Simulation summary

Y2Co3NiAs4 (yttrium cobalt nickel arsenide) (#115) | r²SCAN | ΔE_hull: 88 meV/atom | atomization energy per atom: 4.60 eV per atom | N(EF): 0.38 per eV per atom | γ_bare: 8.8 mJ/(mol K²) | density: 7.59 g/cm3